triclinic VTl2LiBr6 [P-1, triclinic] / r2SCAN+U+rVV10 / unit-cell volume 282.4 Å³ / number of formula units Z 1
hexagonal MoTa2N3 [P-62m, hexagonal] / PET-OMAD-S (machine-learned potential) / unit-cell volume (Z = 1) 66.13 Å³
rhombohedral LiCoC2O6 [R-3, rhombohedral] / r2SCAN+U / cell volume V (hexagonal axes) 255.6 Å³ / number of formula units Z 3
Ga5AlSbAs5 [Pm] / GFN1-xTB (tight binding) / unit cell volume (12 atoms) 293.1 Å³
orthorhombic Bi2InAu3 [Cmcm, orthorhombic] / r2SCAN / unit cell volume 591.4 Å³ / number of atoms in the cell 24
cubic SnGe [F-43m, cubic] / SevenNet-0 (machine-learned potential) / volume of the conventional unit cell 240.0 Å³ / number of formula units Z 4 / volume per atom 30.00 Å³
trigonal manganese orthotitanate (Mn2TiO4) [P-3m1, trigonal] / r2SCAN+U / cell volume V 175.3 Å³ / number of formula units Z 2
tetragonal AlRu2Ge [P4/mmm, tetragonal] / AM05 / cell volume V (Z = 1) 52.66 Å³